DFT results

Calculations on MoCu (Pmma) with SevenNet-0 (machine-learned potential) yield a cell volume (Z = 2) of 54.84 Å³ and a volume per atom of 13.71 Å³.

Calculations on Cs₃PtF₅ (P4/mbm) with DFT (r2SCAN) yield a cell volume V (18 atoms) of 414.6 Å³ and a volume per atom of 23.03 Å³.